First-principles data

crystal; space group; case; method; remark; result
Zr2Ni2InBi; I-42d; -; r²SCAN; -; incompressibility 121 GPa
Dy2Ru2O7; Fd-3m; -; r²SCAN; -; "root-mean-square displacement of Dy along one axis at 298 K 0.073 Å; root-mean-square displacement of Ru along one axis at 298 K 0.051 Å; root-mean-square displacement of O along one axis at 298 K 0.071 Å"
La2ZnO2; I4/mmm; neutral La interstitial, 25-atom cell; GGA-PBEsol; -; electronic density of states near the Fermi level (within about 0.4 eV) 0.571 states/eV per atom
Sc2RhPd5; Pbam; -; r²SCAN; -; "absorption cross section per unit volume of a small sphere in water from 400 to 700 nm 9.3 μm²/μm³; absorption cross section per unit volume of a small sphere in water from 700 to 1350 nm 6.7 μm²/μm³"
ScNiRhSi2; I-4m2; -; r²SCAN; -; worst-axis ρ0λ 21.5 ×10⁻¹⁶ Ω m²
zinc oxysulfate; P2_1/m; N_O, atomic position 2e: 0.13, 0.25, 0.01; r2SCAN with HSE06 band edges; -; emission FWHM at 300 K for electron capture in charge state 0 0.68 eV
BaSrZnAs2; Cmc2_1; -; r2SCAN+rVV10; without LO-TO splitting; top zone-centre optical mode 191 cm⁻¹
Li8FeO6; P-1; -; r2SCAN+U; -; "energy above hull (E_hull) 28 meV/atom; density ρ 2.81 g/cm^3"
cadmium cyanamide; P6_3/mmc; -; HSE; -; "calculated smallest direct band-gap energy Eg,dir 3.52 eV; calculated band gap in the presence of spin-orbit coupling 3.50 eV"
amorphous (TiO2)0.947(Bi2O3)0.053; -; -; r2SCAN+rVV10; a learned potential made the glass; "electronic dielectric constant 5.70; εs 33.0"
Ge3SiO8; P3221; Al on Si's site; HSE; further charges may be stable; emission FWHM at 300 K for electron capture in charge state 0 0.75 eV
Cu2NiGeO4; Fmm2; -; r2SCAN+U; -; "Vzz(Cu) 3.13 ×10²¹ V/m²; (Vxx − Vyy)/Vzz at the Cu site 0.51; unsigned quadrupole coupling constant (QCC) of Cu 16.6 MHz; highest Cu NQR frequency 8.68 MHz; Vzz(Ni) -8.95 ×10²¹ V/m²; (Vxx − Vyy)/Vzz at the Ni site 0.28"
Ag2CdSnS4; Pc; -; r2SCAN+rVV10; -; "Sn–S nearest-neighbor distance 2.41 Å; Ag–S nearest-neighbor distance 2.52 Å; Cd–S nearest-neighbor distance 2.52 Å"
LaPd2Zn10; Fmmm; -; r²SCAN; -; g(EF) 0.46 per eV per atom
MgVO3; Cmcm; -; r2SCAN+U; -; me* 4.60 mₑ
Cr2VMoO6; R3; -; r2SCAN+U; -; "unsigned quadrupole coupling constant (QCC) of Mo 0.122 MHz; highest Mo NQR frequency 0.037 MHz"